First-principles data

At the r2SCAN+rVV10 level, BrITl (I4/mmm, no. 139) shows a conventional cell volume (12 atoms) of 458.4 Å³.

At the WC level, hcp Nb shows a cell volume (2 atoms) of 36.09 Å³.

According to r2SCAN+D3(BJ), Mo4SSe6Te (Cm) has a unit cell volume of 499.5 Å³, a number of formula units Z of 2 and a volume per atom of 20.81 Å³.

According to PBE, Ta7Ge (Im-3m) has a conventional cell volume (16 atoms) of 284.6 Å³ and a volume per atom of 17.79 Å³.

According to EAM (force field), Ta3TiCu3 (P-6m2) has a unit cell volume of 106.8 Å³ and a number of formula units Z of 1.

According to r2SCAN, sulvanite-type Cu3Te4V has a volume of the unit cell of 205.9 Å³, a number of atoms in the cell of 8 and a volume per atom of 25.74 Å³.

At the MACE-MPA-0 (machine-learned potential) level, Ga3N8V3 (P-6, no. 174) shows a unit-cell volume of 186.8 Å³ and a number of formula units Z of 1.

At the PET-OMAD-S (machine-learned potential) level, Hf3O8Zr (P-4m2, no. 115) shows a cell volume V of 131.1 Å³, a number of formula units Z of 1 and a volume per atom of 10.92 Å³.

According to r2SCAN, Co5H (P-3m1, no. 164) has a unit cell volume (Z = 1) of 55.68 Å³.

According to MS2, K2SnTaO6 (Fm-3m) has a unit cell volume of 528.3 Å³ and a number of atoms in the cell of 40.

At the r2SCAN level, AgCaPb2 (P4/nmm, no. 129) shows a unit cell volume (Z = 2) of 212.9 Å³.

According to PET-MAD-S 1.6 (machine-learned potential), WMoN2 (Cm) has a unit cell volume of 323.1 Å³ and a number of formula units Z of 8.

At the PET-MAD-S 1.6+D3(BJ) (machine-learned potential) level, rhombohedral BaO3Ti shows a unit-cell volume (hexagonal axes) of 192.7 Å³, a number of formula units Z of 3 and a volume per atom of 12.85 Å³.

According to vdW-DF3-opt2, Ag2Pt3 (C2/m, no. 12) has a unit cell volume (Z = 2) of 158.6 Å³.

According to HSE06, AlGa2In2Sb5 (Imm2, no. 44) has a cell volume of 626.7 Å³, a number of formula units Z of 2 and a volume per atom of 31.34 Å³.

According to r2SCANh, GaH6La (R-3, no. 148) has a conventional cell volume (hexagonal axes, Z = 3) of 231.1 Å³ and a volume per atom of 9.630 Å³.